Calculated properties

## tetragonal MgCo4O5 (I-4)
rigid-ion Morse (force field) results
unit-cell volume: 240.7 Å³
number of formula units Z: 2

## tetragonal Cr5B3 (I4/mcm)
r²SCAN results
unit-cell volume: 288.6 Å³
number of atoms in the cell: 32

## tetragonal KAlSi (P4/nmm)
GGA-PBE results
unit-cell volume (Z = 2): 152.8 Å³
volume per atom: 25.47 Å³

## trigonal ScTaC (P-3m1)
GGA-PBEsol results
unit-cell volume (6 atoms): 90.36 Å³

## monoclinic CsSn2Ge3 (C2/m)
r²SCAN results
unit-cell volume (24 atoms): 680.9 Å³
volume per atom: 28.37 Å³

## cubic Zn4P6N12O (I-43m)
GGA-PBEsol results
unit-cell volume: 516.5 Å³
number of formula units Z: 2
volume per atom: 11.23 Å³

## orthorhombic W2Co2Cu3Ni (Fmmm)
r²SCAN results
unit-cell volume: 388.1 Å³
number of atoms in the cell: 32

## AlV(BO3)2 (R-3)
r2SCAN+U results
unit-cell volume (hexagonal axes, 30 atoms): 253.5 Å³
volume per atom: 8.450 Å³

## TiTaRu2Si4 (P4mm)
r2SCAN-L results
unit-cell volume (Z = 1): 118.6 Å³

## Hf3N4 (C2/m)
r²SCAN results
unit-cell volume (Z = 2): 183.8 Å³

## trigonal Nb6Mn6BeSi3As2 (P321)
r²SCAN results
unit-cell volume: 261.7 Å³
number of formula units Z: 1

## K3CrF6 (Fm-3m)
GGA-PBEsol results
unit-cell volume (Z = 4): 658.4 Å³